First-principles data

indium vanadate-V by PBE → cell volume 136.0 Å³, number of atoms in the cell 12
TaFe6Si6 (Cmmm) by PET-OMat-S (machine-learned potential) → cell volume 313.1 Å³, number of atoms in the cell 26
tetragonal BaC2 (I4/mmm) by PBE0 → cell volume (6 atoms) 138.1 Å³
Pb4Ge3Si3 (Imm2, no. 44) by r²SCAN → cell volume (20 atoms) 574.1 Å³, volume per atom 28.70 Å³